Computed values

| Formula | Symmetry | Method | Result |
|---|---|---|---|
| Au$_{2}$TiTe$_{3}$ | #12 | r2SCAN+rVV10 | 11 component of the elastic stiffness tensor in Voigt notation 105 GPa; 12 component of the elastic stiffness tensor in Voigt notation 37.1 GPa; 13 component of the elastic stiffness tensor in Voigt notation 25.4 GPa; 22 component of the elastic stiffness tensor in Voigt notation 84.2 GPa; 23 component of the elastic stiffness tensor in Voigt notation 41.3 GPa; 33 component of the elastic stiffness tensor in Voigt notation 79.6 GPa |
| Ho$_{6}$Mn$_{23}$ | #225 | DFT (r2SCAN) | 11 component of the elastic stiffness tensor in Voigt notation 148 GPa; 12 component of the elastic stiffness tensor in Voigt notation 29.7 GPa; 44 component of the elastic stiffness tensor in Voigt notation 63.0 GPa |
| ScPd$_{5}$Al$_{4}$ | #123 | DFT (r2SCAN) | 11 component of the elastic stiffness tensor in Voigt notation 180 GPa; 12 component of the elastic stiffness tensor in Voigt notation 138 GPa; 13 component of the elastic stiffness tensor in Voigt notation 148 GPa; 33 component of the elastic stiffness tensor in Voigt notation 196 GPa; 44 component of the elastic stiffness tensor in Voigt notation 79.0 GPa; 66 component of the elastic stiffness tensor in Voigt notation 79.5 GPa |
| Au$_{2}$SnS$_{3}$ | #36 | r2SCAN+rVV10 and r2SCAN | 11 component of the elastic stiffness tensor in Voigt notation 21.2 GPa; 12 component of the elastic stiffness tensor in Voigt notation 17.7 GPa; 13 component of the elastic stiffness tensor in Voigt notation 15.7 GPa; 22 component of the elastic stiffness tensor in Voigt notation 45.7 GPa; 23 component of the elastic stiffness tensor in Voigt notation 30.5 GPa; 33 component of the elastic stiffness tensor in Voigt notation 40.3 GPa |
| monoclinic LaRuO4F | No. 12 | DFT (r2SCAN) | 46 component of the elastic stiffness tensor in Voigt notation 1.0 GPa |
| Gd2ZnO4 | C2/m | DFT (r2SCAN) | 44 component of the elastic stiffness tensor in Voigt notation 32.8 GPa; 55 component of the elastic stiffness tensor in Voigt notation 61.1 GPa; 66 component of the elastic stiffness tensor in Voigt notation 72.2 GPa; 15 component of the elastic stiffness tensor in Voigt notation -39.0 GPa; 25 component of the elastic stiffness tensor in Voigt notation -23.8 GPa; 35 component of the elastic stiffness tensor in Voigt notation -18.0 GPa |
| InAl$_{8}$ | #139 | DFT (r2SCAN) | 11 component of the elastic stiffness tensor in Voigt notation 117 GPa; 12 component of the elastic stiffness tensor in Voigt notation 71.4 GPa; 13 component of the elastic stiffness tensor in Voigt notation 58.6 GPa; 33 component of the elastic stiffness tensor in Voigt notation 133 GPa; 44 component of the elastic stiffness tensor in Voigt notation 29.5 GPa; 66 component of the elastic stiffness tensor in Voigt notation 24.3 GPa |
| CsB9H14 | P-1 | DFT (r2SCAN) | 45 component of the elastic stiffness tensor in Voigt notation -0.5 GPa; 46 component of the elastic stiffness tensor in Voigt notation -0.7 GPa; 56 component of the elastic stiffness tensor in Voigt notation -0.7 GPa |